Within r²SCAN+U, B1 O6 V3 (space group #62) is found to have a volume of the conventional unit cell (Z = 4) of 386.4 Å³.